{"compound": "Cu2HfLi2Te4", "space_group": "C2/m, No. 12", "method": "r2SCAN+rVV10", "states at the Fermi level per eV per atom of its element (Cu 3d)": 0.058, "states at the Fermi level per eV per atom of its element (Hf 5d)": 0.33, "states at the Fermi level per eV per atom of its element (Te 5s)": 0.001, "states at the Fermi level per eV per atom of its element (Te 5p)": 0.11}
{"compound": "InPt3Si4Y2", "space_group": "P-4m2, No. 115", "method": "r2SCAN", "states at the Fermi level per eV per atom of its element (Y 4d)": 0.41, "states at the Fermi level per eV per atom of its element (Pt 5d)": 0.15, "states at the Fermi level per eV per atom of its element (In 5s)": 0.023, "states at the Fermi level per eV per atom of its element (In 5p)": 0.12, "states at the Fermi level per eV per atom of its element (Si 3p)": 0.19}